First-principles data

crystal, symmetry, method, remark, result
AuIn3As2Te2, #111, r²SCAN, -, cell volume 505.0 Å³; number of atoms in the cell 16
Ag2NiSn, #129, PBEsol, -, cell volume 129.1 Å³; number of atoms in the cell 8; volume per atom 16.14 Å³
HfVO4, P-4m2, PBE, -, cell volume 62.80 Å³; number of formula units Z 1
Ti3Si5C8, #81, rSCAN, -, cell volume 181.3 Å³; number of atoms in the cell 16
InSbSTe2, #160, PBE+D3(BJ), -, cell volume (hexagonal axes) 417.3 Å³; number of formula units Z 3; volume per atom 27.82 Å³
Bi2O(SeO3)(SeO4), #2, HSE06+D3, -, cell volume (24 atoms) 346.1 Å³
Ba2Ag2Te2Se, C2/m, r²SCAN, -, cell volume 477.3 Å³; number of atoms in the cell 14
BaZrO3, Imma, rigid-ion Morse (force field), doubtful, cell volume 295.6 Å³; number of atoms in the cell 20; volume per atom 14.78 Å³